Calculated properties

r2SCAN+SOC predicts that In2Ga2AsSb3 in P-4m2 has a unit cell volume (8 atoms) of 242.5 Å³.
r2SCAN predicts that La2Pt4InSi3 in P-4m2 has a unit cell volume of 193.3 Å³ and a number of formula units Z of 1.
r2SCAN gives CaMn2P2 in P-3m1 a unit cell volume of 97.05 Å³ and a number of formula units Z of 1.
r2SCAN+U gives popovite (Cu5O2(AsO4)2) a unit cell volume (Z = 1) of 196.5 Å³.